Ga$_{2}$SiO$_{5}$ (No. 62) / r2SCAN meta-GGA (remark: doubtful: the result may have an error that comes from the set-up or the analysis) / mean distance from the Ga site to its first shell of neighbours 2.014 Å